r2SCAN meta-GGA predicts that As1 Ho1 Pd1 (Pnma) has an energy above the ground-state hull of 0.0 meV/atom, a density of states at the Fermi level of 0.014 per eV per atom, an unrenormalized Sommerfeld coefficient γ0 of 0.09 mJ/(mol K²) and a mass per unit volume of 10.15 g/cc.

PBEsol+DMFT gives Al1 Mg1 Mn2 Sc1 (I4̄m2) a Sommerfeld coefficient γ of 38.850 mJ/(mol K²).

PBEsol+DMFT gives FeNiP (P-62m) (on the lattice of FeNiAs) a Sommerfeld coefficient γ of 48.00 mJ/(mol K²).

PBEsol+DMFT gives Au1 Ni1 Pd2 Sn4 (P3̄m1) a Sommerfeld coefficient γ of 7.616 mJ/(mol K²).

When SrHfO3 (Pnma) is measured, the density is 7.6 g/cm³ (orthorhombic perovskite) and the heat capacity is 103.9 J/(mol K) (300 K). r2SCAN meta-GGA gives orthorhombic perovskite SrHfO₃ (Pnma) a mean atomic volume Vat (T = 300 K) of 13.79 Å^3/atom, a density at 300 K of 7.56 g/cc, a bulk modulus K0 in the static approximation of 167 GPa, a bulk modulus at 0 K of 163 GPa, a bulk modulus at 300 K of 161 GPa and a Cp at 300 K of 103.5 J/(mol K).

Experiment gives Fe2 Si2 U1 (I4/mmm) a Sommerfeld coefficient of 17.5 mJ/(mol K²) (ThCr2Si2 type). r2SCAN meta-GGA gives Fe2 Si2 U1 (I4/mmm) an energy above the ground-state hull of 0.0 meV/atom, a crystal binding energy relative to isolated atoms of 5.25 eV per atom, a density of states at the Fermi level of 0.48 per eV per atom, an unrenormalized Sommerfeld coefficient γ0 of 5.60 mJ/(mol K²), a mass per unit volume of 8.63 g/cc and a ΔHf (incl. SOC) of -0.430 eV per atom.

r2SCAN+rVV10 predicts that amorphous Zr76Y24 oxide (remark: a learned potential made the glass) has a S_vib(300 K) of 2.32 k_B per atom and a zero point energy EZP of 66.3 meV/atom.

r2SCAN meta-GGA gives Al1 Ba3 In3 (C2/m) an energy above the ground-state hull of 28 meV/atom, a crystal binding energy relative to isolated atoms of 2.92 eV per atom, a density of states at the Fermi level of 0.51 per eV per atom, an unrenormalized Sommerfeld coefficient γ0 of 8.47 mJ/(mol K²) and a mass per unit volume of 5.05 g/cc.

r2SCAN meta-GGA gives Au1 Sc1 Si1 (Pnma) an energy above the ground-state hull of 17 meV/atom, a crystal binding energy relative to isolated atoms of 4.83 eV per atom, a density of states at the Fermi level of 0.18 per eV per atom, an unrenormalized Sommerfeld coefficient γ0 of 1.26 mJ/(mol K²), a mass per unit volume of 8.60 g/cc and a ΔHf (incl. SOC) of -0.813 eV per atom.

PBEsol+DMFT gives Cu1 Sb3 Ti2 (P4̄m2) a Sommerfeld coefficient γ of 15.558 mJ/(mol K²).

PET-OMAD-S (machine-learned potential) predicts that cubic SiAs₂ has a minimum optical phonon frequency ω_min at the Γ point (imaginary modes negative) of 96.31 1/cm, an orientation-averaged linear thermal expansion coefficient αL(300 K) of 10.44 ×10⁻⁶ K⁻¹, a Grüneisen parameter at 300 K of 1.296, a heat capacity at constant pressure (300 K) of 69.21 J/(mol K) and an entropy at 298.15 K of 86.01 J/(mol K).

PBEsol+DMFT predicts that Nb1 O4 Pb2 (I4/mmm) has a Sommerfeld coefficient γ of 9.149 mJ/(mol K²).

PBEsol+DMFT predicts that the (100) surface of IrPdZnSn (I-4m2) (6.2 Å film) has a Sommerfeld coefficient γ of 4.152 mJ/(mol K²).

As measured, B2 C1 Ni2 Y1 (I4/mmm) has a Sommerfeld coefficient of 19.02 mJ/(mol K²) (single crystal, normal state, heat capacity). r2SCAN meta-GGA gives B2 C1 Ni2 Y1 (I4/mmm) a superconducting gap parameter Δ of 1.4 meV, a superconducting gap spread of 120 %, a London penetration depth λL of 55 nm, a superconducting coherence length of 34 nm, an electronic specific heat coefficient γ including electron-phonon enhancement of 16 mJ/(K² mol of formula units) and a density of states at the Fermi level for both spins of 0.64 per eV per atom.

DFT (PBEsol) predicts that Al1 Cu1 Ni1 Ti1 (F4̄3m) has a minimum optical phonon frequency ω_min at the Γ point (imaginary modes negative) of 134.3 1/cm, an orientation-averaged linear thermal expansion coefficient αL(300 K) of 11.30 ×10⁻⁶ K⁻¹, a Grüneisen parameter at 300 K of 1.848, a heat capacity at constant pressure (300 K) of 94.24 J/(mol K) and an entropy at 298.15 K of 118.04 J/(mol K).

PBEsol+DMFT gives Sc2IrCo (Fm-3m) a Sommerfeld coefficient γ of 5.816 mJ/(mol K²).

r2SCAN+rVV10 predicts that glassy Hf–Si–Zr–O (22.3 at.% Hf, 8.7 at.% Si, 2.3 at.% Zr and 66.7 at.% O) (remark: a learned potential made the glass) has a S_vib(300 K) of 2.25 k_B per atom and a zero point energy EZP of 77.1 meV/atom.

r2SCAN+rVV10 predicts that amorphous As29Ge16Si13Te42 (remark: a learned potential made the glass) has a S_vib(300 K) of 4.91 k_B per atom and a zero point energy EZP of 27.9 meV/atom.

r2SCAN meta-GGA gives In1 Mn1 Ni6 (P4/mmm) an energy above the ground-state hull of 45 meV/atom, a crystal binding energy relative to isolated atoms of 4.31 eV per atom, a density of states at the Fermi level of 0.55 per eV per atom, an unrenormalized Sommerfeld coefficient γ0 of 10.32 mJ/(mol K²) and a mass per unit volume of 9.09 g/cc.

r2SCAN meta-GGA predicts that LiPN2 (I-42d) has a CV at 50 K of 1.6 J/(mol K), a CV at 100 K of 11.2 J/(mol K), a CV at 200 K of 37.6 J/(mol K), a CV at 298 K of 56.8 J/(mol K), a CV at 600 K of 83.6 J/(mol K) and a CV at 1000 K of 93.2 J/(mol K).

r2SCAN meta-GGA predicts that Ag1 Ca1 In1 Zn1 (F4̄3m) has an energy above the ground-state hull of 85 meV/atom, a crystal binding energy relative to isolated atoms of 2.50 eV per atom, a density of states at the Fermi level of 0.29 per eV per atom, an unrenormalized Sommerfeld coefficient γ0 of 2.72 mJ/(mol K²) and a mass per unit volume of 6.53 g/cc.

r2SCAN meta-GGA predicts that Co2 Ni2 Rh1 (C2/m) has an energy above the ground-state hull of 28 meV/atom, a crystal binding energy relative to isolated atoms of 4.83 eV per atom, a density of states at the Fermi level of 0.77 per eV per atom, an unrenormalized Sommerfeld coefficient γ0 of 9.05 mJ/(mol K²) and a mass per unit volume of 9.84 g/cc.

r2SCAN meta-GGA gives As1 Ga2 Pd8 (C2/m) an energy above the ground-state hull of 21 meV/atom, a crystal binding energy relative to isolated atoms of 4.24 eV per atom, a density of states at the Fermi level of 0.32 per eV per atom, an unrenormalized Sommerfeld coefficient γ0 of 8.1 mJ/(mol K²) and a mass per unit volume of 10.58 g/cc.

r2SCAN+rVV10 gives Cs3 I6 La1 (P4₂/m) a vibrational entropy at 50 K of 184 J/(mol K), a vibrational entropy at 100 K of 332 J/(mol K), a vibrational entropy at 200 K of 498 J/(mol K), a vibrational entropy at 298 K of 596 J/(mol K), a vibrational entropy at 600 K of 769 J/(mol K) and a vibrational entropy at 1000 K of 896 J/(mol K).